Within r²SCAN with HSE06 band edges, N at the S position in IrSbS (space group Pbca) is found to have a (0/+1) thermodynamic transition level above the valence band edge of 0.56 eV, a (0/+1) thermodynamic transition level below the conduction band edge of 1.53 eV, a (-1/0) thermodynamic transition level above the valence band edge of 0.66 eV and a (-1/0) thermodynamic transition level below the conduction band edge of 1.43 eV.
A H interstitial in Cd<sub>3</sub>O<sub>2</sub>S (space group Cc) was studied in DD-RSH-CAM, where its (0/+1) thermodynamic transition level above the valence band edge equals 1.56 eV and its (0/+1) thermodynamic transition level below the conduction band edge equals 0.01 eV.